DFT results

compound & symmetry & theory & electron population outside the atomic regions per formula unit \\
\hline
Sc$_{3}$GaO & P6$_{3}$/mmc & r²SCAN & 0.06 \\
Sc3Zn3O & Fd-3m & r²SCAN & 0.24 \\
Sr$_{6}$Sn$_{2}$N & Fm-3m & r²SCAN & 0.46 \\
Y12Ni6Au & Im-3 & r²SCAN & 1.36 \\